Calculated properties

Task: estimate the r²SCAN result for Rb2TiCl6 (P-3m1).
Answer: conventional cell volume (Z = 1) 247.0 Å³

Q: What does PET-OMat-S (machine-learned potential) give for O2 Te1 W1 (P4/mmm)?
A: The conventional cell volume (4 atoms) is 83.94 Å³ and the volume per atom is 20.98 Å³.

Q: What does LDA give for La1 Li3 Sb2 (P-3m1)?
A: The conventional cell volume (6 atoms) is 129.8 Å³ and the volume per atom is 21.63 Å³.

Q: What does SOGGA11 give for Ce1 Rb1 S2 (R-3m)?
A: The conventional cell volume (hexagonal axes, Z = 3) is 382.8 Å³.

Task: estimate the GGA-PBEsol result for C1 N3 Ta2 Ti2 (Cm).
Answer: conventional cell volume 188.5 Å³ and number of atoms in the cell 16

Task: estimate the GGA-PBE result for L12 Fe$_3$Pt.
Answer: conventional cell volume 52.14 Å³, number of atoms in the cell 4 and volume per atom 13.03 Å³

Q: What does PBE+D3(BJ) give for Cl2 La1 N2 Nb1 (R3m)?
A: The conventional cell volume (hexagonal axes, Z = 3) is 339.1 Å³.

Task: estimate the r²SCAN result for W2SnP (P4mm).
Answer: conventional cell volume (4 atoms) 66.38 Å³

Task: estimate the GGA-PBE result for tetragonal WO$_3$ (P4/nmm).
Answer: conventional cell volume (Z = 2) 114.0 Å³ and volume per atom 14.25 Å³

Q: What does GGA-PBEsol give for Cu1 Ir2 Zr1 (P4/mmm)?
A: The conventional cell volume is 59.21 Å³ and the number of formula units Z is 1.

Q: What does r²SCAN give for Al1 Re1 Sn1 (I4mm)?
A: The conventional cell volume (Z = 2) is 98.28 Å³.

Q: What does r2SCAN+rVV10 give for Na8SnSb4 (Fd-3m)?
A: The conventional cell volume is 3188 Å³ and the number of formula units Z is 8.

Task: estimate the r²SCAN result for BaCa3Zn4Ge4 (C2/m).
Answer: conventional cell volume 556.5 Å³ and number of formula units Z 2

Q: What does GGA-PBEsol give for Ca2 O6 Sn1 Ti1 (P4mm)?
A: The conventional cell volume is 125.0 Å³ and the number of formula units Z is 1.

Task: estimate the GGA-PBEsol result for TaPt2Al2Ge (I4/mmm).
Answer: conventional cell volume 362.5 Å³, number of atoms in the cell 24 and volume per atom 15.10 Å³

Task: estimate the r²SCAN result for CaSrGaSi (Amm2).
Answer: conventional cell volume 218.4 Å³ and number of atoms in the cell 8